| compound | functional | enthalpy of formation [eV atom⁻¹] |
|---|---|---|
| shandite-type Pb2Rh3Se2 | r2SCAN meta-GGA | -0.4 |